1. SrInIrO6 (No. 163): r2SCAN compression modulus 87 GPa
2. Ga2Se2S (Imm2): r2SCAN+rVV10 compression modulus 38 GPa
3. Zn2GaPN4 (I-4): r2SCAN compression modulus 200 GPa
4. LaPtZn (No. 189): r2SCAN compression modulus 90 GPa
5. C13H14BrN3O2 (No. 2): r2SCAN+rVV10 compression modulus 14 GPa
6. Ba3LaFe2O9 (No. 164): r2SCAN+U compression modulus 116 GPa
7. ScInMo2O8 (No. 164): r2SCAN+U compression modulus 39 GPa
8. BaCu10P4 (C2/m): r2SCAN compression modulus 104 GPa
9. platinum digermanide (PtGe2) (No. 225): PBEsol compression modulus 132 GPa
10. HfZr4C5 (No. 139): r2SCAN compression modulus 234 GPa
11. Mg4RhAg3 (No. 123): r2SCAN compression modulus 81 GPa
12. Th4ZrAgIn2 (No. 140): r2SCAN compression modulus 77 GPa